Computed values

Formula & Space group & Functional & States at the Fermi level per eV per atom of its element (Ca 3d) & States at the Fermi level per eV per atom of its element (Rh 4d) & States at the Fermi level per eV per atom of its element (As 4s) & States at the Fermi level per eV per atom of its element (As 4p) \\
\hline
CaRh6As4 & P-6m2 & r²SCAN & 0.17 & 0.61 & 0.026 & 0.26 \\